According to DFT-r2SCAN, CoNi2B (space group Cmcm, No. 63) has an E_above_hull of 71 meV per atom, an E_coh of 5.20 eV per atom, a N(E_F) of 0.68 per eV per atom, a Sommerfeld constant without mass enhancement of 6.40 mJ/(mol K²) and a density of 8.40 g/cm³.
According to DFT-r2SCAN, Y3MgAl8 (space group P3m1, No. 156) has an E_above_hull of 32 meV per atom, an E_coh of 3.99 eV per atom, a N(E_F) of 0.55 per eV per atom, a Sommerfeld constant without mass enhancement of 15.6 mJ/(mol K²) and a density of 3.55 g/cm³.
According to DFT-r2SCAN, Zr6C2O3N (space group C2/m, No. 12) has an E_above_hull of 66 meV per atom, an E_coh of 7.31 eV per atom, a N(E_F) of 0.31 per eV per atom, a Sommerfeld constant without mass enhancement of 8.9 mJ/(mol K²) and a density of 7.02 g/cm³.
According to DFT-r2SCAN, Mg2AlGe (space group P21/m, No. 11) has an E_above_hull of 172 meV per atom, an E_coh of 2.82 eV per atom, a N(E_F) of 0.21 per eV per atom, a Sommerfeld constant without mass enhancement of 1.96 mJ/(mol K²) and a density of 3.19 g/cm³.
At the r²SCAN+rVV10 level, La8P3Se4S (space group R-3m, No. 166) shows an E_above_hull of 0.0 meV per atom, an E_coh of 5.84 eV per atom, a N(E_F) of 0.35 per eV per atom, a Sommerfeld constant without mass enhancement of 13.1 mJ/(mol K²) and a density of 5.84 g/cm³.
At the DFT-r2SCAN level, Rh2CuSi (space group P4/mmm) shows an E_above_hull of 43 meV per atom, an E_coh of 5.39 eV per atom, a N(E_F) of 0.37 per eV per atom, a Sommerfeld constant without mass enhancement of 3.52 mJ/(mol K²) and a density of 9.80 g/cm³.
According to DFT-r2SCAN, Ir6Zn5Ga (space group Immm, No. 71) has an E_above_hull of 37 meV per atom, an E_coh of 4.67 eV per atom, a N(E_F) of 0.47 per eV per atom, a Sommerfeld constant without mass enhancement of 13.4 mJ/(mol K²), a density of 15.81 g/cm³ and a formation energy per atom including spin-orbit coupling of -0.235 eV per atom.
According to DFT-r2SCAN, Sr3Pd3Ga2 (space group Pnma, No. 62) has an E_above_hull of 0.0 meV per atom, an E_coh of 3.64 eV per atom, a N(E_F) of 0.34 per eV per atom, a Sommerfeld constant without mass enhancement of 6.40 mJ/(mol K²) and a density of 6.12 g/cm³.
At the DFT-r2SCAN level, Rh2Ir3Cu (space group C2/c, No. 15) shows an E_above_hull of 59 meV per atom, an E_coh of 5.99 eV per atom, a N(E_F) of 1.16 per eV per atom, a Sommerfeld constant without mass enhancement of 16.38 mJ/(mol K²), a density of 17.05 g/cm³ and a formation energy per atom including spin-orbit coupling of 0.023 eV per atom.
At the DFT-r2SCAN level, Pd2AuZn9 (space group P4/mmm, No. 123) shows an E_above_hull of 28 meV per atom, an E_coh of 2.36 eV per atom, a N(E_F) of 0.28 per eV per atom, a Sommerfeld constant without mass enhancement of 8.0 mJ/(mol K²), a density of 9.74 g/cm³ and a formation energy per atom including spin-orbit coupling of -0.285 eV per atom.
According to r²SCAN+rVV10, La4GeTeS2 (space group P2/m, No. 10) has an E_above_hull of 46 meV per atom, an E_coh of 5.66 eV per atom, a N(E_F) of 0.39 per eV per atom, a Sommerfeld constant without mass enhancement of 7.28 mJ/(mol K²), a density of 5.92 g/cm³ and a formation energy per atom including spin-orbit coupling of -1.954 eV per atom.
At the r²SCAN+rVV10 level, UTiSe4 (space group P2/m, No. 10) shows an E_above_hull of 85 meV per atom, an E_coh of 4.95 eV per atom, a N(E_F) of 0.41 per eV per atom, a Sommerfeld constant without mass enhancement of 5.76 mJ/(mol K²), a density of 6.36 g/cm³ and a formation energy per atom including spin-orbit coupling of -1.338 eV per atom.
According to DFT-r2SCAN, YIr2Ga5 (space group Immm, No. 71) has an E_above_hull of 130 meV per atom, an E_coh of 4.65 eV per atom, a N(E_F) of 0.38 per eV per atom, a Sommerfeld constant without mass enhancement of 7.20 mJ/(mol K²), a density of 9.72 g/cm³ and a formation energy per atom including spin-orbit coupling of -0.574 eV per atom.
At the DFT-r2SCAN level, MoMnPt2 (space group P4/mmm, No. 123) shows an E_above_hull of 40 meV per atom, an E_coh of 5.57 eV per atom, a N(E_F) of 0.38 per eV per atom, a Sommerfeld constant without mass enhancement of 3.60 mJ/(mol K²), a density of 15.03 g/cm³ and a formation energy per atom including spin-orbit coupling of -0.501 eV per atom.
According to r²SCAN+rVV10, bismuth monosulfide (BiS) (space group Cm, No. 8) has an E_above_hull of 116 meV per atom, an E_coh of 3.07 eV per atom, a N(E_F) of 0.05 per eV per atom, a Sommerfeld constant without mass enhancement of 0.24 mJ/(mol K²), a density of 7.30 g/cm³ and a formation energy per atom including spin-orbit coupling of -0.187 eV per atom. When BiS (phase not stated) is measured, the density is 7.7 g/cm³.
At the DFT-r2SCAN level, Cu6Zn6In (space group Immm, No. 71) shows an E_above_hull of 47 meV per atom, an E_coh of 2.72 eV per atom, a N(E_F) of 0.19 per eV per atom, a Sommerfeld constant without mass enhancement of 5.7 mJ/(mol K²) and a density of 8.34 g/cm³.
According to DFT-r2SCAN, Ca4In2Al (space group R-3m, No. 166) has an E_above_hull of 89 meV per atom, an E_coh of 2.76 eV per atom, a N(E_F) of 0.35 per eV per atom, a Sommerfeld constant without mass enhancement of 5.74 mJ/(mol K²) and a density of 3.19 g/cm³.
According to DFT-r2SCAN, Pt2As (space group P63/mmc, No. 194) has an E_above_hull of 29 meV per atom, an E_coh of 5.02 eV per atom, a N(E_F) of 0.31 per eV per atom, a Sommerfeld constant without mass enhancement of 2.19 mJ/(mol K²), a density of 15.09 g/cm³ and a formation energy per atom including spin-orbit coupling of -0.246 eV per atom.
According to DFT-r2SCAN, W2MnFe5B2 (space group P4/mbm, No. 127) has an E_above_hull of 179 meV per atom, an E_coh of 5.52 eV per atom, a N(E_F) of 0.65 per eV per atom, a Sommerfeld constant without mass enhancement of 15.2 mJ/(mol K²), a density of 11.33 g/cm³ and a formation energy per atom including spin-orbit coupling of -0.030 eV per atom.
At the DFT-r2SCAN level, NbPt4Be3 (space group P4/mmm, No. 123) shows an E_above_hull of 0.0 meV per atom, an E_coh of 5.86 eV per atom, a N(E_F) of 0.26 per eV per atom, a Sommerfeld constant without mass enhancement of 4.88 mJ/(mol K²), a density of 14.96 g/cm³ and a formation energy per atom including spin-orbit coupling of -0.769 eV per atom.
According to DFT-r2SCAN, Sr2CuAu3Ga4 (space group P-4m2) has an E_above_hull of 17 meV per atom, an E_coh of 3.47 eV per atom, a N(E_F) of 0.43 per eV per atom, a Sommerfeld constant without mass enhancement of 10.1 mJ/(mol K²), a density of 8.85 g/cm³ and a formation energy per atom including spin-orbit coupling of -0.580 eV per atom.
According to DFT-r2SCAN, Ti5Ge4 (space group Pnma, No. 62) has an E_above_hull of 0.0 meV per atom, an E_coh of 5.06 eV per atom, a N(E_F) of 0.52 per eV per atom, a Sommerfeld constant without mass enhancement of 10.98 mJ/(mol K²) and a density of 6.12 g/cm³.
At the DFT-r2SCAN level, TiPdGe (space group P63mc, No. 186) shows an E_above_hull of 76 meV per atom, an E_coh of 4.88 eV per atom, a N(E_F) of 0.22 per eV per atom, a Sommerfeld constant without mass enhancement of 1.59 mJ/(mol K²) and a density of 7.89 g/cm³.
According to r²SCAN+rVV10, La4SnAs2S (space group P2/m) has an E_above_hull of 69 meV per atom, an E_coh of 5.42 eV per atom, a N(E_F) of 0.17 per eV per atom, a Sommerfeld constant without mass enhancement of 3.28 mJ/(mol K²), a density of 5.94 g/cm³ and a formation energy per atom including spin-orbit coupling of -1.729 eV per atom.